rSCAN gives sphalerite ZnTe a volume of the unit cell of 228.7 Å³, a number of formula units Z of 4 and a volume per atom of 28.59 Å³.
r²SCAN+rVV10 gives tetragonal Ba4SbAs2 (I-42d) a volume of the unit cell of 1030 Å³, a number of atoms in the cell of 28 and a volume per atom of 36.77 Å³.
r²SCAN gives monoclinic Ca3Hf2ZrP6 (C2/m) a volume of the unit cell of 505.4 Å³ and a number of atoms in the cell of 24.
CHGNet 0.3.0 (machine-learned potential) predicts that monoclinic IrPtGeSi (P2_1/m) has a volume of the unit cell of 127.4 Å³, a number of atoms in the cell of 8 and a volume per atom of 15.92 Å³.